| compound | space group | system | method | fractional contribution of the wave-like channel to κph at T = 300 K from the BTE using a machine-learning potential (MLP) [%] | four-phonon scattering fraction for heat-carrying phonons at 300 K (BTE, MLIP) [%] | phonon mean free path at which the normalized cumulative κL reaches 0.5 (BTE with an MLFF, T = 300 K) [nm] | a-axis lattice thermal conductivity at 300 K (BTE, machine-learned potential) [W/(m K)] | MLIP-BTE κl ∥ b at 300 K [W/(m K)] | κph ∥ c (300 K, BTE, ML potential) [W/(m K)] |
|---|---|---|---|---|---|---|---|---|---|
| vanadyl trifluoride | No. 88 | temperature: 300 | Boltzmann equation in PET-MAD, on a structure that the potential relaxed and DFT didn't | 41.00 | 13.0 | 9.8 | 1.02 | 1.02 | 0.54 |